First-principles data

r²SCAN gives La5B4N9 (space group Pbcm) (remark: without LO-TO splitting) a top zone-centre optical mode of 1285 1/cm.
r²SCAN gives tetragonal NaPrO2 (space group I41/amd, No. 141) (remark: without LO-TO splitting) a top zone-centre optical mode of 386 1/cm.
PET-OMAD-S (machine-learned potential) predicts that cubic Zn4As (space group Pm-3m, No. 221) (remark: without LO-TO splitting) has a top zone-centre optical mode of 298 1/cm.
PET-OMAD-S (machine-learned potential) gives monoclinic PbSn2CdS4 (space group P2/m, No. 10) (remark: without LO-TO splitting) a top zone-centre optical mode of 232 1/cm.
MACE-MPA-0 (machine-learned potential) gives monoclinic BaSiP2O8 (space group C2/m, No. 12) (remark: without LO-TO splitting) a top zone-centre optical mode of 1135 1/cm.
r²SCAN gives tetragonal CsK3H4 (space group I4/mmm, No. 139) (at 3 GPa) (remark: without LO-TO splitting) a top zone-centre optical mode of 853 1/cm.
GFN1-xTB (tight binding) predicts that rhombohedral ZrSi3C4 (space group R3m, No. 160) (remark: without LO-TO splitting) has a top zone-centre optical mode of 823 1/cm.
GGA-PBEsol predicts that rhombohedral Ba4N2BrI (space group R-3m, No. 166) (remark: without LO-TO splitting) has a top zone-centre optical mode of 392 1/cm.
r²SCAN predicts that cubic PuRu (space group Pm-3m, No. 221) (+2.4% uniaxial strain along [110], other dimensions held) (remark: doubtful; without LO-TO splitting) has a top zone-centre optical mode of 126 1/cm.
HSE gives orthorhombic Cs4Na2Li2TeSe3 (space group Fmm2, No. 42) (at 6 GPa) (remark: without LO-TO splitting) a top zone-centre optical mode of 349 1/cm.
r²SCAN gives tetragonal MgZrNi2Bi2 (space group I-42d, No. 122) (remark: without LO-TO splitting) a top zone-centre optical mode of 233 1/cm.
GGA-PBEsol predicts that Li2CdI4 (space group P-42m) (-1.2% biaxial strain in the (001) plane) (remark: without LO-TO splitting) has a top zone-centre optical mode of 319 1/cm.
r²SCAN predicts that tetragonal Li2GaAlSe4 (space group I-4, No. 82) (remark: without LO-TO splitting) has a top zone-centre optical mode of 360 1/cm.
GGA-PBEsol predicts that tetragonal CdHg2ZnS4 (space group I-42m, No. 121) (remark: without LO-TO splitting) has a top zone-centre optical mode of 299 1/cm.
GGA-PBEsol gives rhombohedral Zr2InC (space group R-3m, No. 166) (remark: without LO-TO splitting) a top zone-centre optical mode of 581 1/cm.
GGA-PBEsol predicts that monoclinic WMoAl2 (space group Pm, No. 6) (remark: without LO-TO splitting) has a top zone-centre optical mode of 384 1/cm.
r²SCAN predicts that rhombohedral LaInPO (space group R-3m, No. 166) (remark: without LO-TO splitting) has a top zone-centre optical mode of 423 1/cm.
GGA-PBEsol predicts that trigonal GaAl5N6 (space group P3m1, No. 156) (remark: without LO-TO splitting) has a top zone-centre optical mode of 850 1/cm.
GGA-PBEsol gives NbMo7 (space group Im-3m) (remark: without LO-TO splitting) a top zone-centre optical mode of 281 1/cm.
PET-MAD-S 1.6 (machine-learned potential) predicts that YScTe (space group P4/nmm) (remark: without LO-TO splitting) has a top zone-centre optical mode of 276 1/cm.
MACE-MPA-0 (machine-learned potential) predicts that tetragonal YV2Ru3 (space group P4/mmm, No. 123) (remark: without LO-TO splitting) has a top zone-centre optical mode of 235 1/cm.
GGA-PBEsol predicts that orthorhombic MgCdHgSe3 (space group Imm2, No. 44) (remark: without LO-TO splitting) has a top zone-centre optical mode of 282 1/cm.
GGA-PBEsol gives YBO2Se (space group Cmc21) (remark: without LO-TO splitting) a top zone-centre optical mode of 1470 1/cm.
HSE gives layered perovskite Rb2MgF4 (+3% uniaxial strain along [100], other dimensions held) (remark: without LO-TO splitting) a top zone-centre optical mode of 429 1/cm.